| Formula | Symmetry | Theory | DOS at EF [per eV per atom] |
|---|---|---|---|
| TaNbMoMn | F-43m | r²SCAN | 0.36 |
| Sc₂MgAg₃ | P3̄m1 | r²SCAN | 0.63 |
| La₈PtAu₂ | C2/m | r²SCAN | 0.82 |
| CuNiPtS₄ | Imma | r²SCAN | 0.24 |
| Nb₃AuSn | P2₁/m | r²SCAN | 0.54 |
| ThRh2Ge2 | I4/mmm | r²SCAN | 0.64 |
| Mg₁₄MnCu | P6̄m2 | r²SCAN | 0.37 |
| YMo₂Si₂C | P4/mmm | r²SCAN | 0.46 |
| LaIr2P2 | I4/mmm | r²SCAN | 0.35 |
| La₄GeAs₂S | P2/m | r²SCAN+rVV10 | 0.13 |
| Zr5AsP4 | Immm | r²SCAN | 0.45 |
| PbSn₂Se₃ | P3̄m1 | r²SCAN+rVV10 | 0.008 |
| ThB6 | Pm-3m | r²SCAN | 0.20 |
| Cr₆C₃N | C2/m | r²SCAN | 0.49 |
| ZnNi2O3(O2) | C2/m | r²SCAN+U | 0.14 |
| Y₂InAs | R3̄m | r²SCAN+rVV10 | 0.40 |
| ScHfGe | P4/nmm | r²SCAN | 0.55 |
| Zr₂AuZn₃ | Fmmm | r²SCAN | 0.54 |
| Pd₈AgSi₂ | Immm | r²SCAN | 0.36 |
| FeRh₄PdGa₂ | P4/mmm | r²SCAN | 0.40 |
| Mg₃Al₁₃ | Amm2 | r²SCAN | 0.32 |
| Sc₄IrPt₅ | C2/m | r²SCAN | 0.36 |
| SnVS₃ | Pnma | r²SCAN+rVV10 | 0.40 |
| HfMoAs₄ | Cm | r²SCAN | 0.021 |